{"formula": "Gd2TeSe2", "sg": "Immm", "xc": "r2SCAN+rVV10", "Curie Weiss temperature [K]": -29}
{"formula": "NiRh₄Pt₄ intermetallic", "sg": "I4/mmm, no. 139", "xc": "r2SCAN meta-GGA", "reflectance (450 nm) [%]": 72, "reflectance (550 nm) [%]": 76, "reflectance (633 nm) [%]": 78, "reflectance (650 nm) [%]": 78}
{"formula": "Hf₆Rh₅Ir intermetallic", "sg": "Immm, no. 71", "xc": "r2SCAN meta-GGA", "energy of formation [eV per atom]": -0.90}
{"formula": "barium gold mercury antimonide (Ba₃Au₂Hg₂Sb₄)", "sg": "P3̄m1, no. 164", "xc": "PET-OMAD-S (machine-learned potential)", "volume [Å³ per atom]": 30.6}
{"formula": "yttrium aluminum nitride (YAl₂N₃)", "sg": "Cmc2₁, no. 36", "case": "positive charge carriers (holes)", "xc": "HSE06 + spin-orbit coupling", "highest power factor over relaxation time (with a coefficient of at least 100 microvolt per K, 300 K) [×10¹⁰ W/(m K² s)]": 7.6}
{"formula": "cesium lanthanum plutonium sulfide (Cs₂LaPuS₄)", "sg": "P2/m, no. 10", "xc": "r2SCAN+rVV10", "mean electron mass [electron masses]": 7.80}
{"formula": "cesium rubidium sulfide (Cs₃RbS₂)", "sg": "P4̄m2, no. 115", "xc": "DFT-LDA", "hole mass (harmonic mean over directions) [m_e]": 2.036}
{"formula": "silver manganese fluoride (Ag₂MnF₆)", "sg": "P3̄, no. 147", "xc": "r2SCAN+U", "electron mass (in the ab plane) [m_e]": 1.8, "electron mass (along c) [m_e]": 1.9}